First-principles data

With GGA-PBEsol, we obtain for a (101) film of CaCoSb2 (about 8 Å thick (on the ordered crystal's own axes), with Sn for the outermost Sb) a density of states within about 0.2 eV of the Fermi level of 0.614 states/eV per atom. With r2SCAN+rVV10, we obtain for C₂₈H₂₈CoN₂O₆ (space group P1̄) a formation energy of -0.2 eV/atom.